With GGA-PBEsol, we obtain for InGaAlN3 (P3m1, no. 156) a lowest optical phonon at the zone centre (negative if imaginary) of 92.40 cm⁻¹.